Computed values

When Lu₃Tl(101̄0) (#194) is calculated with r2SCAN (remark: on (10−10), next to Lu), the barrier to splitting adsorbed H2 in r2SCAN is 0.08 eV, the energy of H2's fragments side by side in r2SCAN is -1.40 eV and the transition-state energy for splitting H2 in r2SCAN is -0.08 eV.